Simulation summary

Li$_5$AgV$_2$S$_6$Se$_2$ in Cm, no. 8; DFT (PBEsol); harmonic average of the effective mass of holes over crystal directions 1.553 m_0; median optical transition energy E$_{med}$ 4.535 eV; mixing energy relative to Ag$_3$VS$_3$Se and Li$_3$VS$_3$Se in the R3m structure -6.053 meV per atom
CdMg3S3Se in Pmm2; revPBE0; calculated bandgap 4.23 eV
Sr$_2$GeO$_4$ in P2$_1$/m, no. 11; DFT (PBEsol); lowest optical phonon frequency at Γ (imaginary shown as negative) -39.80 1/cm; mean high-frequency relative permittivity 3.333; long-wavelength index of refraction (isotropic average) 1.826
CsPdUS3 in Cmcm; r2SCAN+rVV10; minimum palladium–sulfur bond distance d$_{min}$ 2.40 Å; minimum uranium–sulfur bond distance d$_{min}$ 2.67 Å; minimum cesium–sulfur bond distance d$_{min}$ 3.49 Å
MnTi$_3$N$_4$ in I4/mmm, no. 139; DFT (r2SCAN); bulk modulus K 260 GPa
Zr4RhSi in P4/mcc; DFT (r2SCAN); shear modulus μ 35 GPa; E 97 GPa
TiNb$_5$C$_5$ in Cm, no. 8; DFT (r2SCAN); calculated density 7.18 g/cm³; decomposition energy (negative if stable) -23 meV per atom; cohesive energy 7.58 eV atom⁻¹; density of states at the Fermi level 0.30 per eV per atom
Ni$_2$IrAu in P4/mmm, no. 123; DFT (r2SCAN); magnetization M 0.00 μB/atom
CaGeO3 perovskite in Pnma, +0.5% uniaxial strain along [001]; DFT (PBEsol); lowest optical phonon frequency at Γ (imaginary shown as negative) 140.5 1/cm; mean high-frequency relative permittivity 4.566; long-wavelength index of refraction (isotropic average) 2.137
Al2SiTe in P-4m2; hybrid DFT (HSE06); calculated bandgap 0.90 eV
La$_2$V$_2$N$_5$ in P1, no. 1; r2SCAN shifted to the HSE06 gap; static refractive index n(0) 3.28; high-frequency dielectric constant 10.8; 589 nm refractive index 3.16; optical birefringence (λ → ∞) 0.117; Δn(589 nm) 0.208; direct absorption onset at α = 1 μm⁻¹ 1.47 eV
MnFe6 in C2/m; DFT (r2SCAN) (remark: not the ground state; doubtful: it includes the strain energy of another functional's geometry); enthalpy of formation 0.47 eV atom⁻¹